First-principles data

We ran r2SCAN+U on α-manganese orthogermanate and found that its rms displacement at 298 K (Mn, a) is 0.092 Å, its rms displacement at 298 K (Mn, b) is 0.085 Å, its rms displacement at 298 K (Mn, c) is 0.081 Å, its rms displacement at 298 K (Ge, a) is 0.076 Å, its rms displacement at 298 K (Ge, b) is 0.076 Å and its rms displacement at 298 K (Ge, c) is 0.060 Å.

When YMoB4 (space group Pbam, orthorhombic) is calculated with r²SCAN, the rms displacement at 298 K (Y, a) is 0.053 Å, the rms displacement at 298 K (Y, b) is 0.053 Å, the rms displacement at 298 K (Y, c) is 0.052 Å, the rms displacement at 298 K (Mo, a) is 0.043 Å, the rms displacement at 298 K (Mo, b) is 0.042 Å and the rms displacement at 298 K (Mo, c) is 0.044 Å.

When SrAlO(BO3) (space group Pccn, orthorhombic) is calculated with r²SCAN, the rms displacement at 298 K (Sr, a) is 0.089 Å, the rms displacement at 298 K (Sr, b) is 0.092 Å, the rms displacement at 298 K (Sr, c) is 0.111 Å, the rms displacement at 298 K (Al, a) is 0.077 Å, the rms displacement at 298 K (Al, b) is 0.089 Å and the rms displacement at 298 K (Al, c) is 0.081 Å.

When SrMg2N2 (space group P-3m1, trigonal) is calculated with r²SCAN, the rms displacement at 298 K (Sr, c) is 0.084 Å, the rms displacement at 298 K (Sr, perpendicular to c) is 0.077 Å, the rms displacement at 298 K (Mg, c) is 0.071 Å, the rms displacement at 298 K (Mg, perpendicular to c) is 0.076 Å, the rms displacement at 298 K (N, c) is 0.077 Å and the rms displacement at 298 K (N, perpendicular to c) is 0.073 Å.

When BaNb2O3(PO4)2 (space group R-3c) is calculated with r²SCAN, the rms displacement at 298 K (O, c) is 0.107 Å and the rms displacement at 298 K (O, perpendicular to c) is 0.097 Å.

We ran r²SCAN on Sr3Ta2O8 (space group C2/c, monoclinic) and found that its rms displacement at 298 K (O, a) is 0.088 Å, its rms displacement at 298 K (O, b) is 0.090 Å and its rms displacement at 298 K (O, c) is 0.082 Å.

We ran r2SCAN+rVV10 on AgCuIn2Se4 (space group I-42m, tetragonal) and found that its rms displacement at 298 K (Se, c) is 0.119 Å and its rms displacement at 298 K (Se, perpendicular to c) is 0.125 Å.

We ran r²SCAN on Ba3Sb2O6 (space group P-1, triclinic) and found that its rms displacement at 298 K (O, a) is 0.152 Å, its rms displacement at 298 K (O, b) is 0.154 Å and its rms displacement at 298 K (O, c) is 0.148 Å.

We ran r²SCAN on CaMn2As2 (space group P-3m1, trigonal) and found that its rms displacement at 298 K (Ca, c) is 0.094 Å, its rms displacement at 298 K (Ca, perpendicular to c) is 0.097 Å, its rms displacement at 298 K (Mn, c) is 0.089 Å, its rms displacement at 298 K (Mn, perpendicular to c) is 0.095 Å, its rms displacement at 298 K (As, c) is 0.084 Å and its rms displacement at 298 K (As, perpendicular to c) is 0.086 Å.

We ran r²SCAN on yttrium oxyorthogermanate (space group P21/c, monoclinic) and found that its rms displacement at 298 K (O, a) is 0.089 Å, its rms displacement at 298 K (O, b) is 0.078 Å and its rms displacement at 298 K (O, c) is 0.089 Å.

We ran r²SCAN on BaAl4O7 (space group C2/c) and found that its rms displacement at 298 K (O, a) is 0.095 Å, its rms displacement at 298 K (O, b) is 0.090 Å and its rms displacement at 298 K (O, c) is 0.086 Å.

When CaCuGe2O6 (space group P21/c, monoclinic) is calculated with r²SCAN, the rms displacement at 298 K (Ca, a) is 0.089 Å, the rms displacement at 298 K (Ca, b) is 0.086 Å, the rms displacement at 298 K (Ca, c) is 0.085 Å, the rms displacement at 298 K (Cu, a) is 0.075 Å, the rms displacement at 298 K (Cu, b) is 0.079 Å and the rms displacement at 298 K (Cu, c) is 0.078 Å.